| Crystal | Space group | Case | Theory | Remark | Result | measured |
|---|---|---|---|---|---|---|
| C16H13FO3S | P-1 | - | r²SCAN+rVV10 shifted to the HSE06 gap | - | RI at 589 nm (vibration direction 10° from a) 1.70; refractive index at 589 nm in a direction 31° from the b axis 1.80; index of refraction at 589 nm for light polarized 28° from the c-axis 1.99 | - |
| P-6m2 MoC(11-20) on R-3 MgPSe3(0001) | - | - | r²SCAN+rVV10 with HSE06 band edges | this method failed a lab check: a barrier's change between two metals on one substrate | electron Schottky barrier 1.57 eV; hole Schottky barrier 1.43 eV | - |
| Li2MgSiO4 | P21/c | electrons | r²SCAN with spin–orbit coupling | - | maximum PF/τ at room temperature 3.0 ×10¹⁰ W/(m K² s); maximum PF/τ at 600 K 8.3 ×10¹⁰ W/(m K² s); maximum PF/τ at 900 K 15 ×10¹⁰ W/(m K² s) | - |
| Ni3Al | I4/mmm | - | r²SCAN | - | DOS near EF (about ±0.2 eV) 1.287 states/eV per atom; average electron speed at the Fermi level 1.806 10⁵ m/s; GH 72.37 GPa; E_VRH 193.9 GPa; ΔE relative to Pm-3m 55.90 meV atom⁻¹; ν_VRH 0.340 | Ni3Al (L1_2, Pm-3m): shear modulus 77.8 GPa, Young's modulus 200 GPa (298 K); Ni3Al (Pm-3m): Poisson's ratio 0.305 (polycrystal, 298 K) |